First-principles data

1. Zr5Nb3Pd2 (Amm2): DFT-PBEsol (remark: doubtful: the cell and its end members may not have kept one structure) mixing enthalpy with respect to Fmmm Nb4Pd and Fmmm Zr4Pd 101.6 meV per atom